formula; symmetry; functional; result
orthorhombic NaCuMn3Se4; Pmm2, No. 25; r²SCAN; magnetic moment per formula unit 0.00 μB
monoclinic NiV2O6; C2/c, No. 15; LDA; total spin moment 2.00 μB per formula unit